Calculated properties

Within r2SCAN meta-GGA, intermetallic VMoCo6 (space group No. 187) is found to have an E_hull of 92 meV/atom, a cohesive energy (E_coh) of 4.78 eV/atom, a Fermi-level density of states of 0.33 per eV per atom, a bare linear specific-heat coefficient γb of 6.32 mJ/(mol K²) and a mass per unit volume of 9.42 g/cc. MgVO2 (magnesium vanadium oxide) (space group No. 166) was studied in r²SCAN+U, where its CV at 50 K equals 3.2 J/(mol K), its CV at 100 K equals 20.0 J/(mol K), its CV at 200 K equals 56.8 J/(mol K), its CV at 298 K equals 75.6 J/(mol K), its CV at 600 K equals 92.8 J/(mol K) and its CV at 1000 K equals 97.2 J/(mol K). intermetallic Ta3Mo5 (space group No. 166) was studied in r2SCAN meta-GGA, where its E_hull equals 22 meV/atom, its cohesive energy (E_coh) equals 6.67 eV/atom, its Fermi-level density of states equals 0.51 per eV per atom, its bare linear specific-heat coefficient γb equals 9.52 mJ/(mol K²), its mass per unit volume equals 12.96 g/cc and its formation energy per atom including spin-orbit coupling equals -0.176 eV/atom. Within r2SCAN meta-GGA, intermetallic Hf2FeNiBi2 (space group No. 122) is found to have a vib. entropy (50 K) of 24.0 J/(mol K), a vib. entropy (100 K) of 76.8 J/(mol K), a vib. entropy (200 K) of 160.2 J/(mol K), a vib. entropy (298 K) of 216.0 J/(mol K), a vib. entropy (600 K) of 318.0 J/(mol K) and a vib. entropy (1000 K) of 393.6 J/(mol K).